Computed values

| Formula | Space group | Functional | Result |
|---|---|---|---|
| Ti6InBi | Pm-3 | r2SCAN meta-GGA | unit-cell volume (8 atoms) 149.6 Å³ |
| tetragonal CsRb<sub>2</sub>I<sub>2</sub>Br | I4/mmm, No. 139 | r²SCAN+rVV10 | unit cell volume (Z = 2) 577.3 Å³ |
| tetragonal YbLa<sub>2</sub>O<sub>4</sub>I | P4/mmm, No. 123 | DFT (PBEsol) | conventional cell volume 153.1 Å³; number of formula units Z 1 |
| Cs4K3NaW4S16 | P1 | HSE06+D3 | unit cell volume 797.2 Å³; number of atoms in the cell 28 |
| trigonal ordered Cd<sub>0.5</sub>Zn<sub>0.5</sub>O | P3m1, No. 156 | SevenNet-0 (machine-learned potential) | unit-cell volume (4 atoms) 58.44 Å³; volume per atom 14.61 Å³ |
| tetragonal RbInH<sub>2</sub> | I4<sub>1</sub>/amd, No. 141 | r2SCAN meta-GGA | cell volume (Z = 8) 741.8 Å³ |
| monoclinic CdGeAs<sub>2</sub> | Cm, No. 8 | DFT (PBEsol) | conventional cell volume (Z = 2) 204.8 Å³ |
| monoclinic Ni<sub>3</sub>CuSn<sub>3</sub> | Cm, No. 8 | HSE06 hybrid DFT | conventional cell volume (14 atoms) 229.7 Å³ |